Task: estimate the DFT-r2SCAN result for Al₃Fe₂La [Cmcm].
Answer: mean Bader basin volume (La) 23.9 Å³, mean Bader basin volume (Fe) 20.7 Å³ and mean Bader basin volume (Al) 14.2 Å³

Q: What does DFT-r2SCAN give for Al₃Ir₂NiTiZr₂ [Amm2]?
A: The interband ε2 (0.5 eV) is 31, the interband ε2 (0.75 eV) is 29, the interband ε2 (1 eV) is 43, the interband ε2 (1.25 eV) is 48, the interband ε2 (1.5 eV) is 35 and the interband ε2 (2 eV) is 23.

Q: What does HSE06 + spin-orbit coupling give for p-type transport in AgGa₄InTe₈ [C2]?
A: The Seebeck coefficient at 900 K (doping 1e+18 per cm³) is 341 μV/K, the Seebeck coefficient at 900 K (doping 1e+19 per cm³) is 429 μV/K, the Seebeck coefficient at 900 K (doping 1e+20 per cm³) is 247 μV/K and the Seebeck coefficient at 900 K (doping 1e+21 per cm³) is 82 μV/K.

Q: What does DFT-r2SCAN give for the 193Ir Mössbauer spectrum of La2CoIrN [P4/mmm]?
A: The isomer shift against Ir metal (Ir) is 1.95 mm/s.

Q: What does DFT-r2SCAN give for Co₂Fe [P4/mmm]?
A: The bulk modulus is 200 GPa.

Task: estimate the DFT-r2SCAN result for Co₂IrNiSc₄ [R-3m].
Answer: wavelength (dip in reflectance) 530 nm and reflectance (dip in reflectance) 41 %

Task: estimate the DFT-r2SCAN result for Ir₂Mn₂Rh₃ [C2/m].
Answer: field gradient Vzz (Mn) -1.00 ×10²¹ V/m², field gradient's asymmetry (Mn) 0.81, quadrupole coupling size (Mn) 8.01 MHz and highest NQR line (Mn) 2.18 MHz

Q: What does r²SCAN+rVV10 give for Zn5Te4Se [P3m1] (at 300 K)?
A: The median free path (heat carriers) is 160 nm, the median speed (heat carriers) is 1.9 km/s and the median lifetime (heat carriers) is 78 ps.